DFT results

monoclinic C6H4BCl3N2Se (C2/m) by r2SCAN+rVV10 → calculated Eg 1.72 eV
orthorhombic MgZn2S3 (Fdd2) by DFT (r2SCAN) → calculated Eg 3.11 eV